r²SCAN run on Y4C (P-3m1, trigonal) finished: distance to the convex hull = 86 meV atom⁻¹, cohesive energy = 4.98 eV/atom, electronic DOS g(EF) = 0.67 per eV per atom, unenhanced Sommerfeld coefficient γ = 7.85 mJ/(mol K²), crystallographic density Dx = 4.40 g/cm^3
r²SCAN run on Y2Ni4AuAs3 (P-4m2, tetragonal) finished: distance to the convex hull = 87 meV atom⁻¹, cohesive energy = 4.64 eV/atom, electronic DOS g(EF) = 0.55 per eV per atom, unenhanced Sommerfeld coefficient γ = 13.0 mJ/(mol K²), crystallographic density Dx = 8.57 g/cm^3, DFT+SOC formation energy = -0.752 eV/atom